Calculated properties

HfZr3SeTe7 (No. 6) by HSE06+D3(BJ) → unit cell volume (12 atoms) 329.2 Å³, volume per atom 27.44 Å³
Cs3LaF6 (No. 148) by r²SCAN → unit cell volume (hexagonal axes) 1675 Å³, number of atoms in the cell 60, volume per atom 27.91 Å³
hexagonal delafossite YCuO2 by r²SCAN → volume of the unit cell (Z = 2) 122.7 Å³
Ga5N4Sb (R3m) by r²SCAN+SOC → unit cell volume (hexagonal axes) 439.4 Å³, number of atoms in the cell 30